Simulation summary

When Al3P2As (space group Pmn21) is calculated with DFT-PBEsol, the longitudinal speed of sound in a polycrystal is 7.028 km/s, the transverse speed of sound in a polycrystal is 3.926 km/s and the elastic Debye temperature is 469.8 K. When monoclinic Ti2NbV2Fe (space group No. 12) is calculated with DFT-PBEsol, the longitudinal speed of sound in a polycrystal is 6.286 km/s, the transverse speed of sound in a polycrystal is 3.057 km/s and the elastic Debye temperature is 417.9 K. When cubic Ta7Ge (space group No. 200) (lattice parameters set to V7Ge values) is calculated with PET-OMat-S (machine-learned potential), the longitudinal speed of sound in a polycrystal is 6.191 km/s, the transverse speed of sound in a polycrystal is 2.883 km/s and the elastic Debye temperature is 405.9 K. We ran DFT-r2SCAN on cubic NbIrPb (space group No. 216) and found that its longitudinal speed of sound in a polycrystal is 4.387 km/s, its transverse speed of sound in a polycrystal is 2.146 km/s and its elastic Debye temperature is 261.2 K. When cubic trimolybdenum phosphide (space group No. 223) is calculated with PET-MAD-S 1.6 (machine-learned potential), the longitudinal speed of sound in a polycrystal is 6.121 km/s, the transverse speed of sound in a polycrystal is 3.098 km/s and the elastic Debye temperature is 426.3 K. We ran DFT-PBEsol on orthorhombic CrNi5 (space group No. 65) and found that its longitudinal speed of sound in a polycrystal is 6.461 km/s, its transverse speed of sound in a polycrystal is 3.488 km/s and its elastic Debye temperature is 529.9 K. When rocksalt lead selenide is calculated with DFT-PBEsol, the longitudinal speed of sound in a polycrystal is 3.337 km/s, the transverse speed of sound in a polycrystal is 1.878 km/s and the elastic Debye temperature is 203.7 K. Measurements on it find a longitudinal speed of sound of 3.2 km/s (300 K, ultrasonic pulse-echo), a transverse speed of sound of 1750 m/s (300 K, ultrasonic pulse-echo) and a Debye temperature of 156 K (0 K). We ran DFT-PBEsol on tetragonal Mn2Pt3Cu (space group No. 123) and found that its longitudinal speed of sound in a polycrystal is 4.622 km/s, its transverse speed of sound in a polycrystal is 2.484 km/s and its elastic Debye temperature is 345.5 K. When cubic NaBaP (space group No. 216) is calculated with PET-OMAD-S (machine-learned potential), the longitudinal speed of sound in a polycrystal is 3.206 km/s, the transverse speed of sound in a polycrystal is 1.237 km/s and the elastic Debye temperature is 131.8 K. When cubic NbVW2 (space group No. 225) is calculated with MACE-MPA-0 (machine-learned potential), the longitudinal speed of sound in a polycrystal is 5.397 km/s, the transverse speed of sound in a polycrystal is 2.480 km/s and the elastic Debye temperature is 330.7 K. When cubic Hf3AuN (space group No. 221) is calculated with PET-OMat-S (machine-learned potential), the longitudinal speed of sound in a polycrystal is 4.319 km/s, the transverse speed of sound in a polycrystal is 2.270 km/s and the elastic Debye temperature is 293.7 K.